Calculations on Pt5Co (space group P4/mmm) with GGA-PBEsol yield a bulk resistivity at room temperature of 12 μΩ·cm.

Calculations on GaHf2N (space group P63/mmc) with PBEsol with spin–orbit coupling yield a bulk resistivity at room temperature of 24 μΩ·cm.